formula & space group & functional & interband ε$_2$ at 3 eV & interband ε$_2$ at 5 eV \\
\hline
SrNi$_2$In & No. 160 & r²SCAN & 10 & 4.5 \\